crystal, symmetry, system, theory, result
Sn4AsIBr4, Cm, -, PET-OMat-S (machine-learned potential), maximum zone-centre phonon frequency ω_max of the modelled cell 155.6 cm⁻¹; mixing energy relative to Sn4AsI5 and Sn4AsBr5 in the C2/m structure 0.571 meV per atom
Lu2NiO4, Fmmm, -, HISS, maximum zone-centre phonon frequency ω_max of the modelled cell 894.2 cm⁻¹; largest on-site spin moment 1.658 μB
nickel carbodiimide, P-6m2, under 8 GPa pressure, DFT-PBEsol, maximum zone-centre phonon frequency ω_max of the modelled cell 1977 cm⁻¹; largest on-site spin moment 0.000 μB
CrCo2, C2/m, keeping the CrRh2 lattice, MACE-MPA-0 (machine-learned potential), maximum zone-centre phonon frequency ω_max of the modelled cell 139.7 cm⁻¹